DFT results

crystal	space group	method	remark	result
hexagonal Ga$_3$InN$_4$	P6$_3$mc	r2SCAN meta-GGA	-	magnetic moment 0.00 μB/formula unit
Nb3AsI6	P-6	r2SCAN+rVV10	-	magnetic moment 0.00 μB/formula unit
Au2Mn	C2/m	GGA-PBEsol	another spin order may be lower	magnetic moment per formula unit 3.94 μB
orthorhombic Ca$_2$CoCuN$_2$	Pmmm	DFT-LDA	-	net magnetic moment per f.u. 0.00 μ_B
Mn3SbO4F3	R3	PBE+U	-	magnetic moment 0.00 μB/formula unit
orthorhombic Cl$_8$Cs$_3$Fe$_3$O$_2$	Imm2	r2SCAN+U	-	total spin moment per formula unit 0.00 μB
tetragonal Ni$_5$Pt$_3$	I$\bar{4}$m2	GGA-PBEsol	another spin order may be lower	net magnetic moment per f.u. 4.48 μ_B
hexagonal B$_2$Ir$_3$Zn	P6/mmm	r2SCAN meta-GGA	-	total spin moment 0.00 μB/formula unit
Rh3CuSb2	P-3m1	r2SCAN+rVV10	-	total magnetic moment 0.00 μB/formula unit
rhombohedral Ca$_9$H$_2$Pd$_6$	R$\bar{3}$	r2SCAN meta-GGA	-	net magnetic moment per f.u. 0.00 μ_B
tetragonal Al$_5$NiRu$_4$	P4/m	r2SCAN meta-GGA	-	total spin moment 0.00 μB per formula unit
rhombohedral GaNi$_2$O$_6$Sb	R3	GGA-PBEsol	-	magnetic moment 0.00 μB per formula unit
triclinic Ge$_2$Mg$_3$Nb$_2$O$_{12}$	P$\bar{1}$	r2SCAN+U	-	magnetic moment per formula unit 0.00 μB
Sr16Ni15FeO48	Cm	r2SCANh	the magnetic order is undecided	net magnetic moment per f.u. 2.00 μ_B
trigonal S$_5$SeSn$_2$V	P3m1	DFT-LDA	another spin order may be lower	total spin moment 1.03 μB per formula unit
Ra2CuAsF2	P63/mmc	GGA-PBEsol	-	total spin moment 0.00 μB/formula unit